Calculated properties

PtLiAgSb (space group No. 216)
functional: r2SCAN
unit cell volume: 274.2 Å³
number of formula units Z: 4

delafossite CuGaO2 (space group R-3m)
functional: PBEsol
unit cell volume (hexagonal axes, Z = 3): 130.7 Å³
volume per atom: 10.90 Å³

cotunnite-type barium bromide
functional: BLYP
unit cell volume: 463.2 Å³
number of formula units Z: 4

CsSmGeSe4 (space group P212121)
functional: revTPSS
unit cell volume: 898.2 Å³
number of formula units Z: 4